Simulation summary

CsLi2F3 (space group Immm, No. 71) by r2SCAN+SOC -> unit cell volume (Z = 2) 161.2 Å³
Na4(N3)I3 (space group P-3m1, No. 164) by DFT (PBE) -> cell volume V 335.6 Å³, number of formula units Z 1
HgMnI2 (space group R-3m) by r2SCAN+U+rVV10 -> cell volume (hexagonal axes, 12 atoms) 417.4 Å³, volume per atom 34.78 Å³
SrCuIn (space group C2/m, No. 12) by DFT (r2SCAN) -> cell volume (Z = 4) 306.8 Å³, volume per atom 25.57 Å³
Cd2SnGeP3As (space group Pm, No. 6) by DFT (r2SCAN) -> cell volume V 400.1 Å³, number of formula units Z 2
BI3 (space group P63/m) by rev-vdW-DF2 (remark: doubtful: two programs disagree under rev-vdW-DF2) -> volume of the unit cell 308.3 Å³, number of atoms in the cell 8
Pt4Sn3Bi2 (space group P63/mmc, No. 194) by DFT (r2SCAN) -> unit cell volume (18 atoms) 425.0 Å³
GeIrF8 (space group P21212, No. 18) by r2SCAN+rVV10 -> unit-cell volume (40 atoms) 476.8 Å³
Ag2In2Se3S (space group C2, No. 5) by hybrid DFT (HSE06) -> volume of the unit cell (16 atoms) 437.1 Å³
Mg17Ta8N24 (space group C2/m) by DFT (PBEsol) -> unit cell volume 1024 Å³, number of formula units Z 2
3C-silicon carbide by PET-OMat-S+D3(BJ) (machine-learned potential) -> conventional cell volume (8 atoms) 82.04 Å³
Nb5Os (space group Cmmm, No. 65) by DFT (r2SCAN) -> unit cell volume 205.7 Å³, number of formula units Z 2
Sn2Ge3Si3 (space group P3m1) by MACE-MPA-0 (machine-learned potential) -> conventional cell volume (8 atoms) 199.9 Å³, volume per atom 24.99 Å³
D022 niobium trialuminide by DFT (r2SCAN) -> unit-cell volume 126.1 Å³, number of formula units Z 2
Dy2ScNbO7 (space group Imma, No. 74) by DFT (r2SCAN) -> conventional cell volume (Z = 4) 550.9 Å³
3R-molybdenum disulfide by DFT (LDA) -> unit cell volume (hexagonal axes) 152.3 Å³, number of atoms in the cell 9